Calculated properties

| compound | space group | method | result |
|---|---|---|---|
| NiCu3Ti2 | #65 | PBEsol | crystal density 7.520 g cm⁻³; mean nearest-neighbour distance 2.500 Å; unit cell dimension a 3.825 Å; length of lattice vector b 9.971 Å; lattice parameter c 3.996 Å; mean bond length between the Ni site and its 8 nearest neighbours 2.533 Å |
| RuPtIn2 | P4/mmm | r2SCAN | magnetization 0.036 T; spin polarisation P(EF) 8 % |